At the SCAN level, rhombohedral Mg₂SnGeO₆ in R3 shows a hole mass (harmonic mean over directions) of 2.082 m_e.
At the DFT (r2SCAN) level, NaCl-type SnAs shows a density of states within about 0.2 eV of the Fermi level of 0.307 states/eV per atom and a mean Fermi velocity of 15.12 10⁵ m/s.
According to hybrid DFT (HSE06), tetragonal Rb₂ThUO₆ in P4/mmm has a theoretical band gap of 2.2 eV.
At the G0W0 with spin-orbit coupling level, tetragonal Ac₂O₂Te in I4/mmm shows a theoretical band gap of 3.3 eV.